Simulation summary

According to r2SCAN+rVV10 with HSE06 band edges, Zn on Hg's site in HgZn2Se3 (space group Cc) (in the growth that favours it most) has a defect formation energy E^f for a mid-gap Fermi level of 0.00 eV. According to r2SCAN with HSE06 band edges, H in an interstitial position in Zn2Si2SbAs3 (space group C2, #5) (in the growth that favours it most) has a defect formation energy E^f for a mid-gap Fermi level of 1.65 eV.